First-principles data

1. PbGaO(BO<sub>3</sub>) (Pnma): r2SCAN phonon entropy at 50 K 14.0 J/(mol K), phonon entropy at 100 K 40.6 J/(mol K), phonon entropy at 200 K 91.7 J/(mol K), phonon entropy at 298 K 134.4 J/(mol K), phonon entropy at 600 K 230.3 J/(mol K), phonon entropy at 1000 K 312.2 J/(mol K)
2. LiCoF<sub>4</sub> (P2<sub>1</sub>/c): r2SCAN+U phonon entropy at 50 K 6.0 J/(mol K), phonon entropy at 100 K 28.8 J/(mol K), phonon entropy at 200 K 82.8 J/(mol K), phonon entropy at 298 K 127.8 J/(mol K), phonon entropy at 600 K 222.0 J/(mol K), phonon entropy at 1000 K 295.8 J/(mol K)
3. KTl(CN)<sub>4</sub> (I4<sub>1</sub>/a): r2SCAN phonon entropy at 50 K 54 J/(mol K), phonon entropy at 100 K 122 J/(mol K), phonon entropy at 200 K 231 J/(mol K), phonon entropy at 298 K 307 J/(mol K), phonon entropy at 600 K 452 J/(mol K), phonon entropy at 1000 K 566 J/(mol K)
4. Sc<sub>5</sub>SiS<sub>4</sub> (I4/m): r2SCAN phonon entropy at 50 K 11 J/(mol K), phonon entropy at 100 K 59 J/(mol K), phonon entropy at 200 K 169 J/(mol K), phonon entropy at 298 K 254 J/(mol K), phonon entropy at 600 K 418 J/(mol K), phonon entropy at 1000 K 543 J/(mol K)
5. Sr<sub>2</sub>CaBi<sub>2</sub> (P-3m1): r2SCAN+rVV10 phonon entropy at 50 K 49.0 J/(mol K), phonon entropy at 100 K 112.0 J/(mol K), phonon entropy at 200 K 191.0 J/(mol K), phonon entropy at 298 K 239.5 J/(mol K), phonon entropy at 600 K 325.5 J/(mol K), phonon entropy at 1000 K 389.0 J/(mol K)
6. Sr<sub>3</sub>Te<sub>2</sub>S (I4/mmm): r2SCAN+rVV10 phonon entropy at 50 K 39.6 J/(mol K), phonon entropy at 100 K 106.8 J/(mol K), phonon entropy at 200 K 198.0 J/(mol K), phonon entropy at 298 K 255.0 J/(mol K), phonon entropy at 600 K 358.2 J/(mol K), phonon entropy at 1000 K 434.4 J/(mol K)
7. V<sub>2</sub>Cr<sub>2</sub>C<sub>3</sub> (C2/m): r2SCAN phonon entropy at 50 K 2.1 J/(mol K), phonon entropy at 100 K 16.8 J/(mol K), phonon entropy at 200 K 61.6 J/(mol K), phonon entropy at 298 K 105.0 J/(mol K), phonon entropy at 600 K 204.4 J/(mol K), phonon entropy at 1000 K 288.4 J/(mol K)
8. scheelite-type HfSiO4 (I41/a): r2SCAN phonon entropy at 50 K 3.6 J/(mol K), phonon entropy at 100 K 15.6 J/(mol K), phonon entropy at 200 K 50.4 J/(mol K), phonon entropy at 298 K 84.0 J/(mol K), phonon entropy at 600 K 165.6 J/(mol K), phonon entropy at 1000 K 235.8 J/(mol K)
9. CsY(SeO3)2 (Pa-3): r2SCAN phonon entropy at 50 K 36 J/(mol K), phonon entropy at 100 K 97 J/(mol K), phonon entropy at 200 K 196 J/(mol K), phonon entropy at 298 K 270 J/(mol K), phonon entropy at 600 K 422 J/(mol K), phonon entropy at 1000 K 544 J/(mol K)
10. La3O4Br (Cmcm): r2SCAN phonon entropy at 50 K 29.6 J/(mol K), phonon entropy at 100 K 80.8 J/(mol K), phonon entropy at 200 K 168.8 J/(mol K), phonon entropy at 298 K 234.4 J/(mol K), phonon entropy at 600 K 364.0 J/(mol K), phonon entropy at 1000 K 464.0 J/(mol K)
11. MgC2S2O6F6 (R-3): r2SCAN+rVV10 phonon entropy at 50 K 44 J/(mol K), phonon entropy at 100 K 109 J/(mol K), phonon entropy at 200 K 224 J/(mol K), phonon entropy at 298 K 318 J/(mol K), phonon entropy at 600 K 537 J/(mol K), phonon entropy at 1000 K 729 J/(mol K)
12. MgCrV(PO4)2F2 (P-1): r2SCAN+U phonon entropy at 50 K 10 J/(mol K), phonon entropy at 100 K 46 J/(mol K), phonon entropy at 200 K 141 J/(mol K), phonon entropy at 298 K 230 J/(mol K), phonon entropy at 600 K 434 J/(mol K), phonon entropy at 1000 K 609 J/(mol K)